Computed values

Calculations on the cesium potassium silver sulfide CsK2AgS2 [Pnnm, orthorhombic] with r2SCAN+rVV10 yield a hole mass (along a) of 1.6 m_e, a hole mass (along b) of 1.9 m_e and a hole mass (along c) of 16 m_e.

Calculations on KCu2NbS4 [Ama2] with r2SCAN yield a hole mass (along a) of 0.74 m_e, a hole mass (along c) of 4.1 m_e and a hole mass (along b) of 6.0 m_e.

With r2SCAN+rVV10, we obtain for the indium chromium selenide InCrSe3 [P2_1/m, monoclinic] a hole mass (normal to the ab plane) of 0.31 m_e, a hole mass (along b) of 1.5 m_e and a hole mass (along a) of 2.7 m_e.

Calculations on TaOAt2 [C2/m, monoclinic] with r2SCAN+rVV10 yield a hole mass (along b) of 0.25 m_e, a hole mass (at 7° from the normal to the ab plane) of 0.55 m_e and a hole mass (at 7° from a) of 5.5 m_e.